Calculated properties

Within r²SCAN, Ta2RhIrGe2 [Pm, no. 6] is found to have a CBM effective mass of 0.30 m_e.

ZrCuSiAs-type LaZnAsO [P4/nmm] was studied in r²SCAN, where its CBM effective mass equals 0.26 m_e.

KGe2H3O5 [P1] was studied in HSE (remark: doubtful), where its CBM effective mass equals 0.52 m_e.

K2NiF4-type Ca2SiO4 [I4/mmm] (at 16 GPa) was studied in HSE, where its CBM effective mass equals 0.56 m_e.

layered perovskite Pr2Ti2O7 was studied in r²SCAN, where its CBM effective mass equals 2.30 m_e.

Sc4Al3N7 [R3m] was studied in r²SCAN, where its CBM effective mass equals 0.41 m_e.

Within r²SCAN, CuTi2O2(PO4)2 [P21/c, no. 14] is found to have a CBM effective mass of 25.00 m_e.

Within r²SCAN+U, Mo2O2(PO4)(P2O7) [C2/c, no. 15] is found to have a CBM effective mass of 4.10 m_e.

Within r²SCAN, Sr2CaSe3 [Cmcm] (remark: doubtful) is found to have a CBM effective mass of 0.55 m_e.

Within GGA-PBEsol, Cs4Au2PSb [Amm2, no. 38] is found to have a CBM effective mass of 0.44 m_e.

Ag2HfSO6 [Fm-3m, no. 225] (at a pressure of 7.5 GPa) was studied in HSE, where its CBM effective mass equals 0.35 m_e.

Ba5Zr2N6 [P-1] was studied in r²SCAN, where its CBM effective mass equals 0.62 m_e.